Calculated properties

crystal, symmetry, case, functional, largest Bi–ligand distance in the first coordination shell [Å], strain along the (010) plane normal [%]
Ba2ZnAsBi, P2_1/m, "biaxial ε∥ = -3%, (010) plane", HSE, 2.804, 1.553